Within r²SCAN+rVV10, Br2 O1 S1 (Pca2₁) is found to have an electron effective mass along [010] of 4.5 m_0, an electron m* (∥ a) of 5.2 m_0 and an electron m* (∥ c) of 5.8 m_0.
Lu3NbO7 (P-1) was studied in DFT (r2SCAN), where its effective electron mass at 16° to the c direction equals 1.2 m_0 and its conduction-band effective mass 17° off the ac-plane normal equals 2.6 m_0.
Within DFT (r2SCAN), F6 Ge1 Li1 Rb1 (P312) is found to have an in-plane (ab) electron effective mass of 0.68 m_0 and an electron m* (∥ c) of 0.67 m_0.
C-type CrP₃O₉ (Cc) was studied in r²SCAN+U, where its electron effective mass along [010] equals 24 m_0 and its electron effective mass me* at 20° to [101] equals 36 m_0.